Simulation summary

amorphous Al2O3, electrons trapped by the film itself by HSE06 (remark: this method failed its lab check; a learned potential made the glass) => standard deviation of the (-1/-2) charge transition level above the VBM across sites 0.51 eV, standard deviation of the (0/-2) charge transition level above the VBM across sites 0.34 eV
a-Ta<sub>28.57</sub>O<sub>71.43</sub>, C<sub>Ta</sub> by HSE06 (remark: this method failed its lab check; a learned potential made the glass) => standard deviation of the (-1/-3) charge transition level above the VBM across sites 0.40 eV